Calculated properties

## Na2CoSi4O10 (P-1)
r²SCAN+U results
site moments (Co): 2.59 μB